Simulation summary

crystal & space group & theory & remark & result & observed \\
\hline
C16H12F3NO3 & P-1 & HSE06 & - & calculated least direct gap 2.93 eV; calculated band gap with spin-orbit coupling 2.93 eV & - \\
orthorhombic Al$_2$Se$_3$ & Pnma & HSE06 & - & calculated least direct gap 3.20 eV; calculated band gap with spin-orbit coupling 3.10 eV & Al2Se3 (defect wurtzite, P63mc): band gap 3.1 eV (300 K) \\
monoclinic C$_9$H$_{18}$N$_2$O$_4$ & P2$_1$ & HSE06 & - & calculated least direct gap 6.38 eV; calculated band gap with spin-orbit coupling 6.18 eV & - \\
monoclinic NaCeO(PO$_4$) & C2/c & HSE06 & - & calculated least direct gap 4.02 eV; calculated band gap with spin-orbit coupling 3.90 eV; calculated least direct gap with spin-orbit coupling 3.90 eV & - \\
orthorhombic Ca$_2$Sc$_2$O$_5$ & Pnnm & r2SCAN & - & calculated least direct gap 3.99 eV & - \\
monoclinic PbCu(SO$_4$)(OH)$_2$ & P2$_1$/m & HSE06 & - & calculated least direct gap 5.01 eV; calculated band gap with spin-orbit coupling 3.84 eV & - \\
(C4H4N2)(C6H2O4Cl2) & P-1 & r²SCAN+rVV10 & - & calculated least direct gap 1.59 eV & - \\
cubic ZnAl$_2$Te$_4$ & Fd$\bar{3}$m & HSE06 & - & calculated least direct gap 1.39 eV; calculated band gap with spin-orbit coupling 0.92 eV; calculated least direct gap with spin-orbit coupling 0.97 eV & - \\
monoclinic Cr$_2$PaMoO$_8$ & C2 & HSE06 & - & calculated least direct gap 1.91 eV & - \\
double perovskite Sr$_2$AlTaO$_6$ & - & HSE06 & - & calculated least direct gap 5.23 eV; calculated band gap with spin-orbit coupling 5.13 eV; calculated least direct gap with spin-orbit coupling 5.13 eV & - \\
Rb2GeS3 & C2/m & HSE06 & - & calculated least direct gap 3.49 eV & - \\
orthorhombic Dy$_2$ZnS$_4$ & Pnma & HSE06 & 4f levels left out & calculated least direct gap 3.32 eV & - \\
TiP2H8Br6 & P-3m1 & HSE06 & - & calculated least direct gap 2.78 eV; calculated band gap with spin-orbit coupling 2.70 eV & - \\
triclinic FrNbO$_3$ & P$\bar{1}$ & r2SCAN & - & calculated least direct gap 3.91 eV; calculated band gap with spin-orbit coupling 3.87 eV; calculated least direct gap with spin-orbit coupling 3.90 eV & - \\
triclinic C$_9$H$_8$BrN$_3$O & P$\bar{1}$ & HSE06 & - & calculated least direct gap 4.26 eV; calculated band gap with spin-orbit coupling 4.17 eV & - \\
hexagonal Ca$_6$Sn$_2$Ge & P$\bar{6}$2m & HSE06 & - & calculated least direct gap 0.34 eV; calculated band gap with spin-orbit coupling 0.16 eV; calculated least direct gap with spin-orbit coupling 0.32 eV & - \\